## ScPt2Si in No. 194
r2SCAN results
magnetic moment: 0.00 μB per formula unit

## GeMoO5 in No. 9
r2SCAN+rVV10 results
net moment per formula unit: 0.00 μB